Calculated properties

- Hf4ZrTiSn2 (space group I4/mmm): PET-OMat-S (machine-learned potential) bulk modulus B 104 GPa
- tetragonal ZnIr5Mo4 (space group #123): DFT-r2SCAN bulk modulus B 302 GPa
- Sc3RuB7 (space group Cmcm): DFT-r2SCAN bulk modulus B 204 GPa
- orthorhombic ZnCaBaAs2 (space group #36): r2SCAN+rVV10 bulk modulus B 50 GPa